Calculated properties

Formula  Symmetry  Theory  Result
hexagonal LaYGa4 intermetallic  P6/mmm, hexagonal  r2SCAN  cell volume V 134.0 Å³; number of atoms in the cell 6; volume per atom 22.34 Å³
cubic Be2C (beryllium carbide)  Fm-3m, cubic  PET-MAD-S 1.6 (machine-learned potential)  cell volume V (Z = 4) 80.96 Å³
rhombohedral Sr3Cu2AgAs3 (strontium copper silver arsenide)  R32, rhombohedral  PET-OMat-S (machine-learned potential)  cell volume V (hexagonal axes) 645.8 Å³; number of atoms in the cell 27
rhombohedral RbBiS2 (rubidium bismuth sulfide)  R3m, rhombohedral  HSE06  cell volume V (hexagonal axes) 346.4 Å³; number of formula units Z 3
rhombohedral CdSnF6 (cadmium tin fluoride)  R-3, rhombohedral  PBEsol  cell volume V (hexagonal axes) 364.6 Å³; number of atoms in the cell 24
cotunnite-type Br2Pb  Pnma, orthorhombic  HSE06  cell volume V (Z = 4) 500.2 Å³; volume per atom 41.68 Å³
BaPb3  Pm-3m  AM05  cell volume V 131.0 Å³; number of formula units Z 1; volume per atom 32.74 Å³
monoclinic CGeO4  C2, monoclinic  LDA  cell volume V 308.3 Å³; number of formula units Z 4
trigonal CN3Nb4  P3m1, trigonal  PET-MAD-S 1.6 (machine-learned potential)  cell volume V 108.1 Å³; number of atoms in the cell 8
RbHS  P21/m  r2SCAN+D3(BJ)-ATM  cell volume V (Z = 2) 155.2 Å³
orthorhombic Cd7S4Se3  Imm2, orthorhombic  PBEsol  cell volume V 730.9 Å³; number of atoms in the cell 28
orthorhombic HfZrTi2Si4 (hafnium zirconium titanium silicide)  Pmmm, orthorhombic  PET-OMat-S (machine-learned potential)  cell volume V 131.3 Å³; number of atoms in the cell 8
orthorhombic Li2YbMgS3 (lithium ytterbium magnesium sulfide)  Pnma, orthorhombic  r2SCAN  cell volume V (28 atoms) 548.0 Å³
orthorhombic BiFO  Pnma, orthorhombic  r2SCAN+rVV10  cell volume V 189.0 Å³; number of formula units Z 4
hexagonal BaSrAs2 (barium strontium arsenide)  P-6m2, hexagonal  SevenNet-0 (machine-learned potential)  cell volume V 135.9 Å³; number of formula units Z 1
monoclinic Li5AlS4 (lithium aluminum sulfide)  P21/m, monoclinic  r2SCAN  cell volume V (20 atoms) 332.8 Å³; volume per atom 16.64 Å³
hexagonal Cr2IrN (chromium iridium nitride)  P63/mmc, hexagonal  r2SCAN  cell volume V (8 atoms) 89.92 Å³
triclinic Ag2AlGaSTe3  P1, triclinic  HSE06  cell volume V 225.9 Å³; number of formula units Z 1; volume per atom 28.23 Å³
Pb2V2O7  P21/c  r2SCAN+U+rVV10  cell volume V (44 atoms) 642.8 Å³; volume per atom 14.61 Å³
monoclinic AsNaNb2O8  P21/c, monoclinic  r2SCAN  cell volume V (Z = 4) 624.5 Å³; volume per atom 13.01 Å³
monoclinic TaVS5 (tantalum vanadium sulfide)  Pm, monoclinic  LDA  cell volume V (7 atoms) 136.1 Å³
trigonal K2Ba2Pt intermetallic  P-3m1, trigonal  r2SCAN+rVV10  cell volume V 278.6 Å³; number of atoms in the cell 5
monoclinic Mo3AlGe5 (molybdenum aluminum germanide)  C2, monoclinic  r2SCAN  cell volume V 269.3 Å³; number of atoms in the cell 18
tetragonal Hg4Se4TeZn  I-4m2, tetragonal  Stillinger-Weber (force field)  cell volume V 559.1 Å³; number of formula units Z 2